First-principles data

Within HISS, the (11-20) surface of ScCuIn (P63/mmc) (6.7 Å film) (remark: doubtful) is found to have an electronic DOS in a window of about ±0.2 eV centered on the Fermi energy of 0.578 states/eV per atom.
Within LDA (VWN), PdIn (P63/mmc) (on the lattice of AuIn) is found to have an electronic DOS in a window of about ±0.2 eV centered on the Fermi energy of 0.377 states/eV per atom and an average electron speed at the Fermi level of 8.313 10⁵ m/s.